Calculated properties

According to full matrix elements in PBEsol, on HSE06's bands, tungsten sulfoselenide (WSeS) (P6$_3$mc) (carriers: holes) has a μ$_h$ from full matrix elements of 660 cm²/Vs.